compound	system	theory	result
langasite-type STGS	-	G₀W₀@r²SCAN	G0W0 Fermi surface complexity factor for holes 4.5; minimum directional hole effective mass (G₀W₀) 1.01 m0; maximum directional hole effective mass (G₀W₀) 22.71 m0; assured Fermi surface complexity factor for holes from G0W0 4.2; assured valence-band density of states effective mass in the G0W0 approximation 5.84 m0
rock-salt niobium carbide	neutral C-site vacancy, under carbon-rich conditions	r2SCAN	formation energy E_f 0.23 eV